Simulation summary

BaGa$_{4}$O$_{7}$ (001) surface (C2/c, monoclinic) by DFT-r2SCAN (remark: with the H2O and NH3 split) => cation-site adsorption energy of H$_{2}$O relative to that of NH$_{3}$ -0.38 eV